Formula, Space group, Functional, Result, measured
Ag2CuBr2Cl, Cmc21, r2SCAN+rVV10, E_above_hull 57 meV/atom; cohesive energy per atom 2.90 eV atom⁻¹; crystal density 5.80 g/cm³, -
RbReH2Cl8, P-1, r2SCAN+rVV10, E_above_hull 30 meV/atom; cohesive energy per atom 3.04 eV atom⁻¹; crystal density 3.07 g/cm³; formation enthalpy with spin-orbit coupling -1.043 eV atom⁻¹, -
MnV₂O₄, #14, r2SCAN+U, E_above_hull 67 meV/atom; crystal density 5.20 g/cm³, "MnV2O4 (cubic spinel, Fd-3m): density = 4.74 g/cm³ (X-ray density)"
C30H28Cl2N4O2Pt, P-1, r2SCAN+rVV10, E_above_hull 260 meV/atom; cohesive energy per atom 4.99 eV atom⁻¹; crystal density 1.88 g/cm³; formation enthalpy with spin-orbit coupling -0.054 eV atom⁻¹, -
BaSrAl4O8, Imm2, r2SCAN meta-GGA, E_above_hull 0.0 meV/atom; cohesive energy per atom 6.26 eV atom⁻¹; crystal density 3.95 g/cm³, -
Fr₄Sb₂S₅, #8, r2SCAN+rVV10, E_above_hull 23 meV/atom; crystal density 4.84 g/cm³; formation enthalpy with spin-orbit coupling -1.007 eV atom⁻¹, -
Rb₃TiCl₄F₂, #139, r2SCAN+U+rVV10, E_above_hull 20 meV/atom; crystal density 2.93 g/cm³, -
Cs3Na3MgBr8, R-3m, r2SCAN+rVV10, E_above_hull 73 meV/atom; cohesive energy per atom 3.13 eV atom⁻¹; crystal density 3.56 g/cm³, -